Computed values

[r2SCAN+rVV10] K2UOS3 (Immm): theoretical direct gap E_g,dir with spin-orbit coupling included = 0.58 eV
[r2SCAN+rVV10] Cs2Hg6S7 (P42nm): theoretical direct gap E_g,dir with spin-orbit coupling included = 0.96 eV [measured: band gap = 1.61 eV]
[r2SCAN] AcTiTaO6 (C2): theoretical direct gap E_g,dir with spin-orbit coupling included = 3.97 eV
[r2SCAN+rVV10] KSbSeS (P-1): theoretical direct gap E_g,dir with spin-orbit coupling included = 1.55 eV